GdTe2 (gadolinium telluride) [P4/nmm, No. 129] was studied in mBEEF, where its spin polarisation near the Fermi level equals -7.32 % and its maximum atom-resolved spin moment equals 6.845 Bohr magnetons.